Computed values

Hf10Ga6N [P-31m] was studied in DFT-r2SCAN, where its ΔH_f equals -0.7 eV atom⁻¹.

Within DFT-r2SCAN, Hf3PdAu2Al3 [P-62m] is found to have a ΔH_f of -0.7 eV atom⁻¹.

ordered In0.8Ga0.2P0.6As0.4 [R3m] was studied in DFT-PBEsol, where its ΔH_f equals -0.2 eV atom⁻¹.

In2Bi [P63/mmc] was studied in DFT-HSE06, where its ΔH_f equals 0.0 eV atom⁻¹.

Within SOGGA11, PtRu2NiGe4 [Pm] is found to have a ΔH_f of -0.4 eV atom⁻¹.

Within r2SCAN+U+rVV10, KTlMn2Cl6 [C2/c] is found to have a ΔH_f of -1.6 eV atom⁻¹.

ScTiCu4In2 [P4/mmm] was studied in OFR2, where its ΔH_f equals -0.3 eV atom⁻¹.

Within DFT-r2SCAN, Ca2AgSn8 [P4/mmm] is found to have a ΔH_f of -0.2 eV atom⁻¹.

Zn2InSbO6 [R3] was studied in DFT-r2SCAN, where its ΔH_f equals -1.7 eV atom⁻¹.

Within DFT-PBEsol, Co5Ni3 [I-4m2] is found to have a ΔH_f of 0.0 eV atom⁻¹.

ordered PbS0.5Se0.5 [I41/amd] was studied in optB88-vdW, where its ΔH_f equals -0.7 eV atom⁻¹.

AuAlSnSe4 [P1] was studied in DFT-r2SCAN (remark: doubtful: it includes the strain energy of another functional's geometry), where its ΔH_f equals -0.5 eV atom⁻¹.